{"formula": "alpha-CsSb", "sg": "#19", "xc": "r²SCAN", "magnetic moment per formula unit [μB]": 0.00}